DFT results

monoclinic Hg₃Cd₄Te₆I₂ in Cm was studied in r2SCAN+rVV10, where its theoretical direct band gap equals 1.34 eV.
Within DFT-HSE06, rhombohedral CsSnF₃ in R3m is found to have a theoretical direct band gap of 4.26 eV.
Within DFT-HSE06, monoclinic Co₃(C₄O₄)₂(OH)₂ in C2/m is found to have a theoretical direct band gap of 3.26 eV.
Within DFT-HSE06, monoclinic Rb₃NdTm₂Te₆ in C2/m (remark: 4f levels left out) is found to have a theoretical direct band gap of 2.60 eV.
Ruddlesden-Popper Sr₂TiO₄ in I4/mmm was studied in r2SCANh, where its theoretical direct band gap equals 3.46 eV.
Within DFT-HSE06, C6H7ClO3 in Pnma is found to have a theoretical direct band gap of 4.03 eV and a theoretical SOC-corrected band gap of 4.03 eV.
Within DFT-HSE06, orthorhombic Li₂CaBr₄ in Cmmm is found to have a theoretical direct band gap of 5.79 eV.
Within DFT-HSE06, monoclinic NaCu₂F₆ in C2/m is found to have a theoretical direct band gap of 1.01 eV.
Within DFT-HSE06, Cs2Li3GaO4 in Ibam is found to have a theoretical direct band gap of 5.54 eV and a theoretical SOC-corrected band gap of 5.51 eV.
Within DFT-HSE06, FrCoO2 in Cmcm is found to have a theoretical direct band gap of 3.82 eV and a theoretical SOC-corrected band gap of 3.75 eV.
monoclinic In₂HfI₂Cl₄ in C2/m was studied in DFT-HSE06, where its theoretical direct band gap equals 3.35 eV, its theoretical SOC-corrected band gap equals 2.78 eV and its theoretical minimum vertical band gap in the presence of SOC equals 3.22 eV.
Within r2SCAN+U, CuWO3F2 in P21/m is found to have a theoretical direct band gap of 2.87 eV.
Within DFT-HSE06, Na3LiTh2Te6 in C2/m is found to have a theoretical direct band gap of 2.18 eV, a theoretical SOC-corrected band gap of 1.95 eV and a theoretical minimum vertical band gap in the presence of SOC of 2.10 eV.
Within DFT-HSE06, tetragonal Fr₂TaOCl₅ in I4mm is found to have a theoretical direct band gap of 4.13 eV, a theoretical SOC-corrected band gap of 3.97 eV and a theoretical minimum vertical band gap in the presence of SOC of 4.05 eV.
Within DFT-r2SCAN, triclinic Yb₂SiO₄(CO₃) in P1̄ is found to have a theoretical direct band gap of 0.64 eV and a theoretical SOC-corrected band gap of 0.61 eV.
Within DFT-HSE06, orthorhombic RbBeAsO₄ in Pna2₁ is found to have a theoretical direct band gap of 6.02 eV and a theoretical SOC-corrected band gap of 6.02 eV.
Within DFT-HSE06, orthorhombic CsSrVF₆ in Imma is found to have a theoretical direct band gap of 3.84 eV.
rhombohedral Sr₆YCr(BO₃)₆ in R3̄ was studied in r2SCAN+U, where its theoretical direct band gap equals 3.86 eV.
monoclinic AgNpO₄ in P2₁/c was studied in DFT-HSE06, where its theoretical direct band gap equals 2.50 eV.
Within DFT-HSE06, hexagonal Sm₃MnAlS₇ in P6₃ (remark: 4f levels left out) is found to have a theoretical direct band gap of 2.96 eV.
trigonal ZnMnIrO₆ in P3̄1c was studied in DFT-HSE06, where its theoretical direct band gap equals 1.72 eV.
Within DFT-r2SCAN, orthorhombic Sr₂Ga₂O₅ in Ima2 is found to have a theoretical direct band gap of 2.38 eV.
orthorhombic Rb₂K₂O(NO₂)₂ in Immm was studied in DFT-HSE06, where its theoretical direct band gap equals 1.64 eV, its theoretical SOC-corrected band gap equals 1.41 eV and its theoretical minimum vertical band gap in the presence of SOC equals 1.64 eV.
tetragonal BaU₄O₁₀ in I4/mmm was studied in DFT-HSE06, where its theoretical direct band gap equals 0.24 eV.